With r²SCAN, we obtain for Na2HgSe4 (space group I-42d) a formation enthalpy of -0.59 eV/atom.
With MACE-MPA-0 (machine-learned potential), we obtain for AlInTi4C2 (space group P-6m2) a formation enthalpy of -0.73 eV/atom.